{"formula": "CuZn₆Ga", "sg": "P4/mmm, tetragonal", "xc": "r2SCAN meta-GGA", "Re(ε) at 633 nm": -33, "ε″(633 nm)": 8.5}
{"formula": "Hf8C3N4", "sg": "C2/m", "xc": "r2SCAN meta-GGA", "Re(ε) at 633 nm": -3.7, "ε″(633 nm)": 15}
{"formula": "IrPd3Sn4", "sg": "Pm", "xc": "r2SCAN meta-GGA", "Re(ε) at 633 nm": 0.99, "ε″(633 nm)": 23}
{"formula": "Ta₂GaSb₃", "sg": "P4̄m2, tetragonal", "xc": "r2SCAN meta-GGA", "Re(ε) at 633 nm": 17, "ε″(633 nm)": 17}
{"formula": "UNpMnFe", "sg": "F4̄3m, cubic", "xc": "r2SCAN meta-GGA", "Re(ε) at 633 nm": 3.3, "ε″(633 nm)": 48}
{"formula": "Sr₂Al₂Ge₂P", "sg": "C2/m, monoclinic", "xc": "r2SCAN meta-GGA", "Re(ε) at 633 nm": 9.0, "ε″(633 nm)": 9.9}
{"formula": "Sc₂Zr₃Ni₂", "sg": "C2/m, monoclinic", "xc": "r2SCAN meta-GGA", "Re(ε) at 633 nm": -2.0, "ε″(633 nm)": 23}
{"formula": "SrYCu₂", "sg": "Amm2, orthorhombic", "xc": "r2SCAN meta-GGA", "Re(ε) at 633 nm": -9.7, "ε″(633 nm)": 9.2}
{"formula": "ThIr2Ge2", "sg": "P4/nmm", "xc": "r2SCAN meta-GGA", "Re(ε) at 633 nm": 4.7, "ε″(633 nm)": 17}
{"formula": "Ca₄Rh₉Ga₅", "sg": "R3̄m, rhombohedral", "xc": "r2SCAN meta-GGA", "Re(ε) at 633 nm": -8.8, "ε″(633 nm)": 20}
{"formula": "Pt₂BiTe", "sg": "P3̄m1, trigonal", "xc": "r2SCAN+rVV10", "Re(ε) at 633 nm": -7.5, "ε″(633 nm)": 28}
{"formula": "Zr4PdPt", "sg": "Cmmm", "xc": "r2SCAN meta-GGA", "Re(ε) at 633 nm": -4.2, "ε″(633 nm)": 28}
{"formula": "CaPt₂InSi", "sg": "P4/nmm, tetragonal", "xc": "r2SCAN meta-GGA", "Re(ε) at 633 nm": -11, "ε″(633 nm)": 15}
{"formula": "CoRh₃", "sg": "P6₃/mmc, hexagonal", "xc": "r2SCAN meta-GGA", "Re(ε) at 633 nm": -24, "ε″(633 nm)": 37}
{"formula": "SrYBi", "sg": "I4/mmm, tetragonal", "xc": "r2SCAN+rVV10", "Re(ε) at 633 nm": 9.1, "ε″(633 nm)": 4.4}
{"formula": "La₂Ni₃InSi₄", "sg": "P4̄m2, tetragonal", "xc": "r2SCAN meta-GGA", "Re(ε) at 633 nm": 4.4, "ε″(633 nm)": 17}